r2SCAN+rVV10 predicts that face-centered cubic Au(110) on a rhombohedral CaGa2As2(11-20) substrate has a shortest nearest-neighbour distance across the interface of 2.49 Å and a dipole-induced potential shift at the interface of 1.38 eV.
r2SCAN meta-GGA predicts that Na2CdBr3Cl (Amm2) has a V/N of 28 Å^3/atom.
r2SCAN meta-GGA gives La2PdPt3Ge4 (P-4m2) a bulk resistivity times mean free path along the axis where the product is largest of 55.3 ×10⁻¹⁶ Ω m².
r2SCAN meta-GGA gives YScP (I4/mmm) an interband ε_2 at 0.5 eV of 20, an interband ε_2 at 0.75 eV of 16, an interband ε_2 at 1 eV of 17, an interband ε_2 at 1.25 eV of 15, an interband ε_2 at 1.5 eV of 14 and an interband ε_2 at 2 eV of 10.
r2SCAN meta-GGA predicts that PdPtCuSb (F-43m) has a real part of the dielectric function at 633 nm of 3.7 and an imaginary part of the relative permittivity at 633 nm of 12.
an optimally tuned hybrid with spin-orbit coupling gives CdZn3(CN2)4 (C222) a calculated VBM–CBM gap of 5.0 eV.
PET-OMat-S (machine-learned potential) predicts that Ti4MoIr3 (I4/mmm) (remark: without LO-TO splitting) has a highest Γ-point phonon frequency of 340 cm-1.
r2SCAN meta-GGA gives Rh7Sn (Fm-3m) a modulus of rigidity of 128 GPa, a Young's modulus of 327 GPa, a Poisson's coefficient ν of 0.28, a mass density of 12.1 g/cm^3, a bulk modulus of 252 GPa and an A_U of 0.47.
r2SCAN+rVV10 gives I-42d AgInS2(110) on I-42d ZnGeAs2(110) a work of separation of 1.40 J m⁻², a smallest atom-to-atom distance between the two slabs of 2.29 Å and a dipole-induced energy shift at the interface of 0.23 eV.
r2SCAN meta-GGA predicts that PdAu3Zn (P-1) (remark: metallic, and in good metals electrons carry most of the heat) has a bulk-to-shear modulus ratio of 7.50, a longitudinal wave velocity of 3.38 km/s, a shear sound velocity of 1.14 km/s, an average sound velocity of 1.29 km/s, a Debye temperature T_D of 152 K and a theoretical minimum κ_L of 0.49 W/(m K).
r2SCAN with HSE06 band edges gives a F_{S} center in chalcopyrite AgGaS2 (I-42d) (Δμ at the growth limit of lowest defect ΔH_f) a formation energy at the VBM for charge state +1 of 0.01 eV and a formation energy at the VBM for charge state -1 of 3.44 eV.
r2SCAN with HSE06 band edges predicts that a V3Sn/diamond(001) Schottky junction (remark: this method failed its lab check) has a Schottky barrier to the conduction band of 3.77 eV and a Schottky barrier to the valence band of 1.53 eV.